Formula & Space group & Method & Result \\
\hline
Pb2ZrTiO6 & Fm-3m & SevenNet-0 (machine-learned potential) & cell volume V 546.2 Å³; number of atoms in the cell 40 \\
C9H11CdClN6O & P-1 & r2SCAN+rVV10 & volume of the unit cell (Z = 2) 625.2 Å³ \\
MgCd2Zn3O6 & P31m & r²SCAN & volume of the conventional unit cell (12 atoms) 158.0 Å³ \\
τ-boride Co21Al2B6 & - & r²SCAN & conventional cell volume (Z = 4) 1121 Å³ \\
Cs2TlNpCl6 & Pmmn & r2SCAN+U & volume of the conventional unit cell 789.8 Å³; number of atoms in the cell 20 \\
WGe2 & I4/mmm & PBE & unit cell volume 93.58 Å³; number of formula units Z 2; volume per atom 15.60 Å³ \\
ZrGeSi & F222 & PET-OMat-S (machine-learned potential) & unit-cell volume (24 atoms) 421.4 Å³ \\
LaNiSiN & P4/nmm & r²SCAN & volume of the unit cell (Z = 2) 121.9 Å³ \\
LiTlCl4 & C2/m & MACE-MPA-0+D3(BJ) (machine-learned potential) & unit cell volume 293.0 Å³; number of atoms in the cell 12 \\
Sr2TaReO6 & Fm-3m & PBEsol & volume of the conventional unit cell 503.6 Å³; number of formula units Z 4 \\
H2O & Pca2_1 & r2SCAN+rVV10 & unit cell volume 72.96 Å³; number of formula units Z 4 \\
ZrSiC2 & P3m1 & PET-OMat-S (machine-learned potential) & volume of the conventional unit cell 215.7 Å³; number of atoms in the cell 16 \\
HfNiSi2 & Pmma & PET-OMat-S (machine-learned potential) & cell volume 120.0 Å³; number of formula units Z 2; volume per atom 15.01 Å³ \\
Hf5N2 & C2/c & LDA & volume of the conventional unit cell (Z = 4) 439.3 Å³ \\
Pt2O3 & Cmmm & r²SCAN & cell volume V (Z = 4) 235.8 Å³; volume per atom 11.79 Å³ \\
monoclinic penkvilksite (Na2TiSi4O11·2H2O) & - & r²SCAN & volume of the unit cell (Z = 2) 532.3 Å³ \\